Calculated properties

Crystal; Space group; Functional; Remark; Result
orthorhombic Y2CoRu2; Immm, No. 71; DFT (PBEsol); -; "volume of the unit cell 187.2 Å³; number of formula units Z 2"
tetragonal In2BP2As; I-4m2, No. 119; WC; -; unit-cell volume (12 atoms) 249.5 Å³
orthorhombic SrSn4; Cmcm, No. 63; DFT (r2SCAN); -; cell volume (20 atoms) 580.0 Å³
monoclinic ordered Cd0.75Hg0.25SnS; Cm, No. 8; DFT (PBEsol); doubtful: the cells may differ in a second way, such as a distortion that only some of them made, so their differences needn't come from the stated change; "unit-cell volume (24 atoms) 580.1 Å³; volume per atom 24.17 Å³"
Mg2CdZn4O7; R3m; MACE-MPA-0 (machine-learned potential); -; "volume of the conventional unit cell (hexagonal axes) 543.6 Å³; number of atoms in the cell 42"
trigonal NaAgTiCl6; P312, No. 149; r2SCAN+rVV10; -; unit cell volume (Z = 1) 216.8 Å³
orthorhombic TmPtGe2; Immm, No. 71; DFT (r2SCAN); -; "unit cell volume 604.2 Å³; number of atoms in the cell 32"
orthorhombic OsGaAl; Fdd2, No. 43; DFT (PBE); -; "unit cell volume 342.7 Å³; number of formula units Z 8; volume per atom 14.28 Å³"